{"compound": "Bi7 O18 Ta3", "space_group": "C2/m", "method": "DFT (r2SCAN)", "modulus of hydrostatic compression [GPa]": 70.9}
{"compound": "O24 P6 Sn5", "space_group": "R-3", "method": "DFT (r2SCAN)", "modulus of hydrostatic compression [GPa]": 66.1}
{"compound": "Ca10Ge6F", "space_group": "I-42m", "method": "DFT (r2SCAN)", "modulus of hydrostatic compression [GPa]": 44.1}
{"compound": "Zr6SnO2F22", "space_group": "P63mc", "method": "DFT (r2SCAN)", "modulus of hydrostatic compression [GPa]": 120}